When benitoite-type TiBaSi3O9 is calculated with r²SCAN+rVV10, the unit cell volume (Z = 2) is 372.4 Å³ and the volume per atom is 13.30 Å³.

When orthorhombic Cd2Be2Se3Te (space group No. 25) is calculated with PBE, the cell volume V is 195.2 Å³, the number of atoms in the cell is 8 and the volume per atom is 24.40 Å³.